* NaScS2 [R-3m], at 300 K: r2SCAN meta-GGA frequency below which heat is carried (50%) 112 cm-1, frequency below which heat is carried (90%) 254 cm-1
* Na1 P2 [C2/m], at 300 K: r2SCAN meta-GGA frequency below which heat is carried (50%) 87 cm-1, frequency below which heat is carried (90%) 453 cm-1
* La2Sn2O7 [Fd-3m], at 600 K: r2SCAN meta-GGA frequency below which heat is carried (50%) 51 cm-1, frequency below which heat is carried (90%) 180 cm-1
* Na8 O6 U1 [R-3], at 300 K: r²SCAN+rVV10 frequency below which heat is carried (50%) 47 cm-1, frequency below which heat is carried (90%) 86 cm-1
* Pa1 Se4 Y1 [C2/m], at 600 K: r²SCAN+rVV10 frequency below which heat is carried (50%) 35 cm-1, frequency below which heat is carried (90%) 94 cm-1
* In3 Rh1 [P4_2/mnm], at 300 K: r2SCAN meta-GGA frequency below which heat is carried (50%) 40 cm-1, frequency below which heat is carried (90%) 155 cm-1
* Ba2ZnSe3 [Pnma], at 600 K: r²SCAN+rVV10 frequency below which heat is carried (50%) 37 cm-1, frequency below which heat is carried (90%) 89 cm-1
* Ba1 Mo1 O6 Sb1 [P312], at 300 K: r²SCAN+U frequency below which heat is carried (50%) 54 cm-1, frequency below which heat is carried (90%) 226 cm-1
* Al2 Cr1 S4 [P-1], at 300 K: r2SCAN meta-GGA frequency below which heat is carried (50%) 112 cm-1, frequency below which heat is carried (90%) 279 cm-1
* η-Mn3N2 [I4/mmm], at 300 K: r2SCAN meta-GGA frequency below which heat is carried (50%) 133 cm-1, frequency below which heat is carried (90%) 263 cm-1
* As1 Cu1 S1 Si1 [R3m], at 300 K: r2SCAN meta-GGA frequency below which heat is carried (50%) 48 cm-1, frequency below which heat is carried (90%) 132 cm-1
* tantalum monoboride [Cmcm], at 600 K: r2SCAN meta-GGA frequency below which heat is carried (50%) 152 cm-1, frequency below which heat is carried (90%) 198 cm-1
* lithium tellurite [C2/c], at 300 K: r²SCAN+rVV10 frequency below which heat is carried (50%) 60 cm-1, frequency below which heat is carried (90%) 250 cm-1
* Ba3 C3 Co1 N3 [P6_3/m], at 300 K: r2SCAN meta-GGA frequency below which heat is carried (50%) 37 cm-1, frequency below which heat is carried (90%) 92 cm-1
* Cd1 Cu2 Se3 Si1 Te1 [Cm], at 300 K: r2SCAN meta-GGA frequency below which heat is carried (50%) 25 cm-1, frequency below which heat is carried (90%) 56 cm-1
* Ba2 F2 Fe2 O1 Se2 [I4/mmm], at 300 K: r2SCAN meta-GGA frequency below which heat is carried (50%) 64 cm-1, frequency below which heat is carried (90%) 195 cm-1
* Cd1 O24 P6 Zr4 [R-3], at 300 K: r2SCAN meta-GGA frequency below which heat is carried (90%) 258 cm-1
* La1 S6 Sc3 [P2_1/m], at 300 K: r2SCAN meta-GGA frequency below which heat is carried (50%) 59 cm-1, frequency below which heat is carried (90%) 162 cm-1
* Fe1 Hf1 O6 Sb1 [P4_2nm], at 600 K: r²SCAN+U frequency below which heat is carried (50%) 72 cm-1, frequency below which heat is carried (90%) 212 cm-1
* KCrSnS4 [Pm], at 600 K: r2SCAN meta-GGA frequency below which heat is carried (50%) 46 cm-1, frequency below which heat is carried (90%) 177 cm-1
* Bi2 Mg1 O6 Pt1 [P2_1/c], at 600 K: r2SCAN meta-GGA frequency below which heat is carried (50%) 42 cm-1, frequency below which heat is carried (90%) 152 cm-1
* BaB12H12 [P31c], at 600 K: r2SCAN meta-GGA frequency below which heat is carried (50%) 43 cm-1, frequency below which heat is carried (90%) 74 cm-1
* Sr2Mn3O8 [C2/m], at 300 K: r²SCAN+U frequency below which heat is carried (50%) 73 cm-1, frequency below which heat is carried (90%) 194 cm-1
* Dy2Zn(SO4)2(TeO3)2 [P-1], at 300 K: r2SCAN meta-GGA frequency below which heat is carried (50%) 42 cm-1